Formula, Space group, System, Theory, Remark, Result, lab value
tetragonal Ba2AgFeO4, "P4/mmm, No. 123", -, "r2SCAN linear response, mean field", -, molecular-field Néel point from a linear-response calculation 736 K, -
Rb3VO8, I-42m, -, PET-OMAD-S (machine-learned potential), without LO-TO splitting, maximum zone-center phonon frequency (no LO-TO splitting) 936 cm-1, -
B3 BeS, -, "ε_[111] = +1.6%, uniaxial", PET-MAD-S 1.6 (machine-learned potential), -, volume per atom 15 Å3/atom, -
monoclinic KZnVO4, "Cc, No. 9", -, r²SCAN, -, calculated density 3.23 g/cm^3; atomization energy per atom 4.93 eV atom⁻¹, -
tetragonal Cs2CuF6, "I4/mmm, No. 139", -, r2SCAN+rVV10, -, net magnetization 0.1 μB per atom, -
KLi2As, Pmmn, -, GGA-PBE, -, net magnetization 0.0 μB per atom, -
monoclinic ordered In0.5Al0.5F2, "C2/c, No. 15", -, r2SCAN+rVV10, -, net magnetization 0.0 μB per atom, -
EuBe2N2, I4/mcm, -, r²SCAN, -, formation energy from the elements -1.2 eV atom⁻¹, -
cubic Nb6Mo2C7, "P4332, No. 212", -, r²SCAN, -, formation energy from the elements -0.5 eV atom⁻¹, -
monoclinic AlHTe2, "Pm, No. 6", -, HSE, -, calculated band gap Eg 2.1 eV, -
orthorhombic NaAlSeCl2, "Ima2, No. 46", -, r²SCAN, -, calculated density 2.50 g/cm^3; energy relative to competing phases 13 meV/atom; atomization energy per atom 3.61 eV atom⁻¹, -
SrCrF6, C2/m, -, r2SCAN+U, -, formation energy from the elements -3.3 eV atom⁻¹, -
cubic AuSn3, "Pm-3m, No. 221", -, GGA-PBEsol, doubtful, electronic DOS in a window of about ±0.2 eV centered on the Fermi energy 0.372 states/eV per atom, -
tetragonal NaSrN, "P4/nmm, No. 129", -, "HSE06, on the structure from rev-vdW-DF2", -, optical dielectric constant ε∞ calculated with HSE06 5.88, -
monoclinic La3Ni5Zn4, "Cm, No. 8", spin polarisation off, r²SCAN, -, formation energy from the elements -0.3 eV atom⁻¹, -
monoclinic Sn2GeSe6, "C2/m, No. 12", "2D form, 2L", MACE-MPA-0+D3(BJ) (machine-learned potential), -, cleaving energy 0.4 J/m2, -
triclinic Cd(NO3)Br, "P1, No. 1", -, r2SCAN+rVV10, -, formation energy from the elements -0.7 eV atom⁻¹, -
cubic Mo3Ti, "Pm-3n, No. 223", -, GGA-PBEsol, -, lowest zone-centre optic mode frequency (negative when imaginary) 121.9 cm-1; dimensionless electron–phonon coupling λel-ph 0.494; electronic mean free path at T = 300 K 3.310 nm, -
fluorite-type AuIn2, -, "ε_[001] = -0.5%, uniaxial", r²SCAN, -, bulk resistivity at room temperature 8 μΩ-cm, unstrained AuIn2 (Fm-3m): resistivity 6.3 μΩ cm (273 K)
monoclinic Pb2SiS4, "P21, No. 4", -, GGA-PBE, -, calculated density 4.96 g/cm^3; energy relative to competing phases 20 meV/atom; atomization energy per atom 3.85 eV atom⁻¹, "Pb2SiS4 (monoclinic, P21/c): density 5.51 g/cm³ (calculated from X-ray cell)"
hexagonal Li2Fe3Ni9AlP6, "P-6, No. 174", -, r²SCAN, -, maximum atomic magnetic moment μ_max 2.42 μ_B; magnetization 0.32 T; modulus of the electron spin polarization P(EF) 21 %; energy of the lowest non-ferromagnetic order relative to the ferromagnetic state 7 meV per magnetic atom, -
triclinic SbS2F7, "P1, No. 1", -, r2SCAN+D4, -, calculated band gap Eg 1.5 eV, -
cubic perovskite CsCdF3, "Pm-3m, No. 221", +2% equibiaxial strain in (001), r²SCAN, -, volume per atom 19 Å3/atom, -
cubic PbCl2, "Fm-3m, No. 225", -, r2SCAN+rVV10, -, calculated density 5.48 g/cm^3; energy relative to competing phases 34 meV/atom; atomization energy per atom 3.34 eV atom⁻¹, "PbCl2 (Pnma): density 5.85 g/cm³ (293 K), cohesive energy 191 kcal/mol (298 K)"
Ti, P6/mmm, +2.25% shear strain between [11-20] and [0001], GFN1-xTB (tight binding), -, strain-induced change in total energy 0.612 meV/atom; shear stress component 0.460 GPa, -
tetragonal Li2WAl, "P4/nmm, No. 129", -, r²SCAN, -, net magnetization 0.0 μB per atom, -
HfSe2, -, 2D form, GGA-PBE, -, E_vac − E_VBM 5.7 eV, -
hexagonal Be, "P63/mmc, No. 194", -, GGA-PBEsol, -, electronic DOS in a window of about ±0.2 eV centered on the Fermi energy 0.059 states/eV per atom; polarization-averaged intraband plasma energy 5.671 eV; ab-plane unscreened plasma frequency 6.059 eV; ωp ∥ c 4.801 eV; direction-averaged ρλ 19.28 10⁻¹⁶ Ω m²; (ρλ)_ab 17.30 10⁻¹⁶ Ω m², -
tetragonal KTeSe, "I-42d, No. 122", -, r²SCAN, -, calculated direct gap Eg^dir 1.19 eV, -
"WSe2:Nb ([Nb] = 10^17.1 cm⁻³, growth temperature 600 °C, anion share 0.3)", -, -, VASP (PBEsol), -, log10 hole carrier concentration (cm-3) 17.02; log₁₀ of the solubility C_sol in cm⁻³ 20.91; μ − μ_sat -1.19 eV, -
rhombohedral Nb5B8Cl2, "R-3m, No. 166", -, r²SCAN, -, volume per atom 11 Å3/atom, -
CsCl-type TlCl, -, -, r2SCAN+rVV10, -, formation energy from the elements -1.2 eV atom⁻¹, formation enthalpy -205.2 kJ/mol (298 K)